When the (100) NbON surface (No. 61) is calculated with r2SCAN+rVV10, the surface energy γ is 1.6 J m-2.

We ran DFT (r2SCAN) on the (110) defect chalcopyrite ZnGa$_{2}$Se$_{4}$ surface (outermost layer a half-occupied layer of GaSe$_{2}$, subsurface Se) and found that its surface energy γ is 0.6 J m-2.